DFT results

At the r²SCAN level, Sr₂PtGa₃Al₄ in P4̄m2, no. 115 (remark: metallic, and in good metals electrons carry most of the heat) shows a longitudinal acoustic velocity of 4.41 km/s, an average sound velocity of 2.57 km/s, a θ_D of 279 K and a lower limit of lattice thermal conductivity of 0.67 W/(m K).
According to r²SCAN, Ge 3d core-level photoemission in Bi₂GeS₄ in R3̄m, no. 166 (reference: germanium, in space group 227) has a binding energy with respect to the top of the valence band of 29.81 eV, a core-level shift (CLS) of 0.45 eV, an initial-state component of the XPS chemical shift of 0.09 eV and a core-hole screening contribution to the binding energy shift of 0.36 eV.